Simulation summary

r²SCAN run on NaHF₂ (sodium bifluoride) (R3̄m) finished: unit cell volume (hexagonal axes) = 139.6 Å³, number of formula units Z = 3, volume per atom = 11.63 Å³
MACE-MPA-0 (machine-learned potential) run on Ir3CuAl3 (R3m) finished: unit cell volume (hexagonal axes, 21 atoms) = 300.8 Å³